DFT results

With r2SCAN, we obtain for D019 MoCo3 (space group P63/mmc) a volume of the unit cell (Z = 2) of 90.72 Å³ and a volume per atom of 11.34 Å³.
Calculations on IrSb3 (space group Im-3) with PET-OMat-S (machine-learned potential) yield a volume of the unit cell (Z = 8) of 829.4 Å³.
Calculations on C3SbY2 (space group #8) with r2SCAN+rVV10 yield a volume of the unit cell (Z = 20) of 2179 Å³.
Calculations on Ca5Sr3 (space group #139) with PBE yield a volume of the unit cell of 747.3 Å³ and a number of atoms in the cell of 16.
With r2SCAN, we obtain for Tc3Mn4Os (space group Pm) a volume of the unit cell of 110.7 Å³, a number of formula units Z of 1 and a volume per atom of 13.84 Å³.
Calculations on HfIn2MgO6 (space group #164) with PET-OMAD-S (machine-learned potential) yield a volume of the unit cell of 126.0 Å³ and a number of atoms in the cell of 10.
Calculations on H3RhSc2 (space group #71) with PBEsol yield a volume of the unit cell of 124.1 Å³ and a number of formula units Z of 2.
Calculations on K4O5Te (space group #79) with r2SCAN+rVV10 yield a volume of the unit cell (20 atoms) of 346.2 Å³.
With LDA, we obtain for zinc-blende gallium(III) arsenide (space group #216) a volume of the unit cell of 176.8 Å³ and a number of formula units Z of 4.
With r2SCAN+SOC, we obtain for CMo2NTa2 (space group #44) a volume of the unit cell of 152.8 Å³ and a number of atoms in the cell of 12.
Calculations on Rh4Ru (space group #166) with r2SCAN yield a volume of the unit cell (hexagonal axes) of 205.1 Å³ and a number of formula units Z of 3.
With rSCAN, we obtain for CaCsI4Rb (space group #107) a volume of the unit cell of 711.2 Å³ and a number of atoms in the cell of 14.
With r2SCAN+rVV10, we obtain for TiO(SO4) (titanium oxysulfate) (space group #62) a volume of the unit cell (28 atoms) of 381.4 Å³.
With SevenNet-l3i5 (machine-learned potential), we obtain for Co3CuW2 (space group #166) a volume of the unit cell (hexagonal axes, Z = 3) of 223.7 Å³.
With r2SCAN+rVV10, we obtain for brownmillerite-type In2O5Sr2 a volume of the unit cell of 555.8 Å³ and a number of formula units Z of 4.
With HSE06, we obtain for B2O3 (boron trioxide) (space group #44) a volume of the unit cell of 73.70 Å³ and a number of atoms in the cell of 10.
With SevenNet-0 (machine-learned potential), we obtain for AgCu4NiSn2 (space group #6) a volume of the unit cell of 119.4 Å³, a number of atoms in the cell of 8 and a volume per atom of 14.93 Å³.
With PET-OMat-S (machine-learned potential), we obtain for Ag3PTe4 (space group I-42m) a volume of the unit cell of 501.0 Å³ and a number of formula units Z of 2.
With r2SCAN+rVV10, we obtain for CuLaSSrTe2 (space group #63) a volume of the unit cell (24 atoms) of 670.8 Å³.
With r2SCAN, we obtain for CdGa3Pd8 (space group #1) a volume of the unit cell of 182.2 Å³ and a number of atoms in the cell of 12.
With r2SCAN+D4, we obtain for gamma-copper iodide a volume of the unit cell of 215.0 Å³, a number of atoms in the cell of 8 and a volume per atom of 26.87 Å³.
Calculations on BrIN2Sr4 (space group #166) with PBEsol yield a volume of the unit cell (hexagonal axes) of 600.3 Å³, a number of atoms in the cell of 24 and a volume per atom of 25.01 Å³.
Calculations on FeV4W3 (space group #229) with r2SCAN yield a volume of the unit cell of 220.4 Å³ and a number of formula units Z of 2.
Calculations on full-Heusler Fe2GeTi (space group #225) with r2SCAN yield a volume of the unit cell (16 atoms) of 189.0 Å³ and a volume per atom of 11.81 Å³.
With rev-vdW-DF2, we obtain for AsNb3Si5 (space group #5) a volume of the unit cell (Z = 2) of 272.3 Å³ and a volume per atom of 15.13 Å³.
Calculations on InIr2U2 (space group #127) with PBEsol yield a volume of the unit cell (10 atoms) of 199.6 Å³ and a volume per atom of 19.96 Å³.
With PBE, we obtain for BiZr2 (space group #12) a volume of the unit cell (Z = 4) of 288.5 Å³.
Calculations on beta-cristobalite-type germania (space group #122) with PBEsol yield a volume of the unit cell (12 atoms) of 193.4 Å³.
With PET-OMat-S+D3(BJ) (machine-learned potential), we obtain for CdRbSe2Tl (space group #12) a volume of the unit cell (Z = 4) of 652.0 Å³.
With r2SCAN, we obtain for RuTeTi (space group #216) a volume of the unit cell (Z = 4) of 227.3 Å³.
With r2SCAN, we obtain for Cu8NbV (space group #65) a volume of the unit cell of 245.8 Å³ and a number of atoms in the cell of 20.
Calculations on Ta2MoTc (space group Fm-3m) with r2SCAN yield a volume of the unit cell of 260.5 Å³ and a number of formula units Z of 4.